intermetallic Ti₃Co₅Ga₂Al (space group #156) by DFT-PBE → net magnetic moment μ 0.00 μB per atom
HoTl3 (space group Pm-3m) by DFT-PBE (remark: 4f moments left out) → net magnetic moment μ 0.00 μB per atom